Within r2SCAN+U, monoclinic copper manganese chloride CuMnCl3 (C2/c, No. 15) is found to have a volume of the unit cell (40 atoms) of 858.8 Å³.
Within PET-OMat-S (machine-learned potential), orthorhombic Zn4N2Se (Cmcm, No. 63) is found to have a volume of the unit cell (Z = 4) of 378.0 Å³.
Within r2SCAN+D3(BJ), triclinic ScPS4 (P-1, No. 2) is found to have a unit cell volume (Z = 2) of 261.6 Å³.
Within r2SCAN+SOC, orthorhombic barium silver copper sulfide BaAgCuS2 (Cmme, No. 67) is found to have a unit cell volume of 440.0 Å³, a number of formula units Z of 4 and a volume per atom of 22.00 Å³.
trigonal lanthanum aluminum germanide LaAl2Ge2 (P-3m1, No. 164) was studied in r2SCAN+rVV10, where its unit cell volume (Z = 1) equals 111.4 Å³.
Within DFT (r2SCAN), Sr3YbRhO6 (R-3c) is found to have a unit cell volume (hexagonal axes) of 927.3 Å³ and a number of formula units Z of 6.
Within r2SCAN+rVV10, tetragonal Ba3GeTe5 (I4/mcm, No. 140) is found to have a cell volume of 1328 Å³, a number of atoms in the cell of 36 and a volume per atom of 36.89 Å³.
orthorhombic lithium gold sulfide LiAuS (Fddd, No. 70) was studied in rev-vdW-DF2, where its cell volume V equals 908.6 Å³ and its number of atoms in the cell equals 48.